DFT results

Rb₂Se₄SmY (space group P2/m, No. 10) was studied in r2SCAN+rVV10, where its formation energy equals -2.0 eV per atom.

CoNi₂O₄ spinel (space group Fd3̄m, No. 227) was studied in r2SCAN+U, where its formation energy equals -1.1 eV per atom.

Within SCAN+rVV10, Ag₂La₅Sn (space group I4/mcm, No. 140) (remark: doubtful: it includes the strain energy of another functional's geometry) is found to have a formation energy of -0.4 eV per atom.

GeMo₂O₇ (space group P2₁/c, No. 14) was studied in r2SCAN+rVV10, where its formation energy equals -2.0 eV per atom.

Within r²SCAN, RuTa₂ (space group I4/mmm, No. 139) (nonmagnetic calculation) is found to have a formation energy of -0.3 eV per atom.

Within GGA-PBEsol, Ni₄ReSc (space group F4̄3m, No. 216) is found to have a formation energy of -0.1 eV per atom.

BaCaFeSe₆Sr (space group P4₂/mmc, No. 131) was studied in HSE06 (remark: doubtful: it includes the strain energy of another functional's geometry), where its formation energy equals -1.1 eV per atom.

Within GGA-PBEsol, MoRh₆Sn (space group P4/mmm, No. 123) is found to have a formation energy of -0.3 eV per atom.

Within r²SCAN, TaSbO4F2 (space group C2/m) is found to have a formation energy of -2.5 eV per atom.

Within r²SCAN, SrRh3Sn2 (space group P6mm) is found to have a formation energy of -0.6 eV per atom.

Within r²SCAN, CeN₅Y₄ (space group I4/m, No. 87) is found to have a formation energy of -1.9 eV per atom.

Within GGA-PBEsol, As₂BaNb (space group P6₃/mmc, No. 194) is found to have a formation energy of -0.7 eV per atom.